Simulation summary

With r2SCAN+rVV10, we obtain for Br3 Cl3 K1 Ta1 [#160] a theoretical direct band gap of 2.18 eV and a theoretical band gap with SOC of 2.04 eV.
With DFT-r2SCAN, we obtain for F6 Hf1 Zn1 [#225] a minimum hafnium–fluorine bond distance d_min of 2.00 angstrom and a minimum zinc–fluorine bond distance d_min of 2.02 angstrom.